Compound & Symmetry & Functional & Average plasma frequency [eV] \\
\hline
PdAu4In2 & No. 65 & r2SCAN, from the Fermi surface & 5.80 \\
Y4As3Se & No. 139 & r2SCAN, from the Fermi surface & 3.81 \\
KBa2Nb3O9 & No. 164 & r2SCAN, from the Fermi surface & 3.75 \\
ZrSnTe & P4/nmm & r2SCAN+rVV10, from the Fermi surface & 2.30 \\
K3BaNb4O12 & No. 229 & r2SCAN+rVV10, from the Fermi surface & 2.89 \\
InWO4 & No. 13 & r2SCAN, from the Fermi surface & 1.49 \\